At the PET-OMat-S (machine-learned potential) level, PdB (Pnma, no. 62) (remark: doubtful: it relaxed to a cell whose proportions differ from the given one's by over 8%) shows a unit cell volume of 86.17 Å³ and a number of atoms in the cell of 8.
At the PBEsol level, Ga2Mg2CaN4 (Cm, no. 8) shows a unit-cell volume of 224.2 Å³, a number of formula units Z of 2 and a volume per atom of 12.46 Å³.
At the r2SCAN level, Pt21Rh3Y8 (Fm-3m, no. 225) shows a conventional cell volume of 4370 Å³ and a number of formula units Z of 8.
At the r2SCAN+rVV10 level, GaMg2AgSe4 (I-42m, no. 121) shows a volume of the unit cell (16 atoms) of 404.0 Å³.
At the PBE level, MoTiN (I-4m2, no. 119) shows a conventional cell volume of 144.8 Å³ and a number of formula units Z of 4.
According to r2SCAN+rVV10, HfGeSe (P4/nmm, no. 129) has a unit cell volume (Z = 2) of 111.7 Å³ and a volume per atom of 18.62 Å³.
According to PET-MAD-S 1.6 (machine-learned potential), GaInPAs (R3m, no. 160) has a unit-cell volume (hexagonal axes) of 582.4 Å³, a number of formula units Z of 6 and a volume per atom of 24.27 Å³.
At the PBEsol level, Ta4Co7Ag (C2/m) shows a unit cell volume (Z = 2) of 307.1 Å³.
According to r2SCAN+U+rVV10, CrNi6O8 (Cmmm, no. 65) has a conventional cell volume (Z = 2) of 284.7 Å³.
According to PET-MAD-S 1.6 (machine-learned potential), TiZrGe2Si2 (C2, no. 5) has a unit cell volume of 195.1 Å³, a number of formula units Z of 2 and a volume per atom of 16.26 Å³.
According to PBE, Gd8O8Se3S (P-3m1, no. 164) has a unit-cell volume (20 atoms) of 361.0 Å³.
According to PBEsol, Al2RuLi (P4/mmm, no. 123) has a cell volume V of 55.32 Å³ and a number of atoms in the cell of 4.
According to PET-OMat-S (machine-learned potential), BeNa2GeSe3S (P1, no. 1) has a volume of the unit cell of 192.6 Å³ and a number of formula units Z of 1.
According to PBE, Pt3Ta (Pmmn, no. 59) has a unit cell volume of 127.4 Å³ and a number of formula units Z of 2.
At the r2SCAN level, TiNi4Zn3 (Pmma) shows a cell volume V of 191.0 Å³, a number of formula units Z of 2 and a volume per atom of 11.94 Å³.
According to PBEsol, AlRu3YAs (P-6m2, no. 187) has a volume of the conventional unit cell (6 atoms) of 99.01 Å³ and a volume per atom of 16.50 Å³.
At the r2SCAN level, ZrGeSiN4 (Imma, no. 74) shows a volume of the conventional unit cell of 300.1 Å³, a number of formula units Z of 4 and a volume per atom of 10.72 Å³.
According to r2SCAN, CaSrGe (P4/nmm, no. 129) has a cell volume of 203.0 Å³, a number of formula units Z of 2 and a volume per atom of 33.84 Å³.
According to LDA, RbNbS2 (P-6m2) has a volume of the unit cell of 79.38 Å³ and a number of atoms in the cell of 4.
According to PBEsol, loellingite FeAs2 has a unit cell volume (6 atoms) of 88.22 Å³ and a volume per atom of 14.70 Å³.
According to HSE06, tetragonal YNbO4 (I41/a) has a volume of the conventional unit cell (Z = 4) of 294.9 Å³ and a volume per atom of 12.29 Å³.
At the r2SCAN level, YAP (AlYO3) shows a cell volume V of 203.5 Å³, a number of formula units Z of 4 and a volume per atom of 10.18 Å³.
According to r2SCAN, InPO4·H2O (P-1, no. 2) has a cell volume (18 atoms) of 185.9 Å³.
At the HISS level, SiO2 (Ibam, no. 72) shows a unit cell volume of 484.8 Å³ and a number of atoms in the cell of 36.
According to r2SCAN+rVV10, BiYTe (I4/mmm, no. 139) has a unit cell volume of 355.6 Å³ and a number of formula units Z of 4.
At the r2SCAN level, Ru2BaSb2 (I4/mmm, no. 139) shows a volume of the unit cell (10 atoms) of 246.3 Å³ and a volume per atom of 24.63 Å³.
At the HISS level, Sc3Pt2Zn (P4/mmm) shows a volume of the unit cell of 108.0 Å³, a number of formula units Z of 1 and a volume per atom of 18.00 Å³.
According to PET-OMAD-S (machine-learned potential), In3PAs2 (P3m1, no. 156) has a unit cell volume of 163.6 Å³ and a number of formula units Z of 1.
At the PBEsol level, SrBrCl (Cmmm) shows a unit-cell volume of 423.6 Å³ and a number of formula units Z of 4.
At the r2SCAN+rVV10 level, ZnMn2SiS5 (I4/mmm) shows a unit cell volume (36 atoms) of 705.6 Å³ and a volume per atom of 19.60 Å³.
According to r2SCAN+rVV10, LaBF6 (P21, no. 4) has a unit cell volume of 205.3 Å³, a number of formula units Z of 2 and a volume per atom of 12.83 Å³.
At the r2SCAN level, MnCl (C2/m) shows a unit cell volume (Z = 4) of 175.2 Å³.